First-principles data

r²SCAN+rVV10 predicts that Ba2TeCl2 [P-3m1] has a per-atom electron population of the occupied Ba(5p) states of 6.0, a Ba 5p-band center vs. VBM (occupied states) of -12.20 eV, a per-atom electron population of the occupied Te(5s) states of 1.9, a Te 5s-band center vs. VBM (occupied states) of -8.81 eV, a per-atom electron population of the occupied Te(5p) states of 5.4 and a Te 5p-band center vs. VBM (occupied states) of -0.42 eV.

r²SCAN shifted to the HSE06 gap gives SrLaAl3O7 [Cmm2] an index of refraction along a at a wavelength of 589 nm of 1.73, a RI at 589 nm (along b) of 1.76 and a refractive index n in the crystallographic c direction at λ = 589 nm of 1.74.

r2SCAN meta-GGA gives Sc<sub>3</sub>CuSi<sub>2</sub> [Pnma] a density of 3.83 g/cm^3, an E<sub>hull</sub> (compound itself excluded from the hull) of 30 meV/atom, a crystal binding energy relative to isolated atoms of 4.92 eV/atom and a density of states at the Fermi energy of 0.58 per eV per atom.

r2SCAN meta-GGA gives Ta<sub>6</sub>C<sub>5</sub> [Cmmm] a total magnetic moment per atom of 0.00 Bohr magnetons per atom.

r2SCAN meta-GGA predicts that Mg<sub>4</sub>NiZn<sub>3</sub> [P4/mmm] has a plasma energy ħω_p of 6.65 eV, a √⟨v_F²⟩ of 9.11 ×10⁵ m/s, a figure of merit ρ<sub>0λ</sub> of 11.0 ×10⁻¹⁶ Ω m², a lowest Drude plasma frequency of 5.84 eV, a maximum Drude plasma frequency of 7.02 eV and a product of resistivity and electron mean free path along the most favourable axis of 10.2 ×10⁻¹⁶ Ω m².

r²SCAN+rVV10 predicts that La<sub>2</sub>PdS<sub>5</sub> [Pbam] has a density of 5.29 g/cm^3, a crystal binding energy relative to isolated atoms of 5.22 eV/atom and a density of states at the Fermi energy of 0.053 per eV per atom.

r2SCAN meta-GGA predicts that Rb<sub>3</sub>AuO [Pnma] has a total magnetic moment per atom of 0.00 Bohr magnetons per atom.

r²SCAN+rVV10 gives Y<sub>3</sub>AsTe<sub>2</sub> [P-3m1] a maximum ρλ over the transport axes of 18.8 ×10⁻¹⁶ Ω m².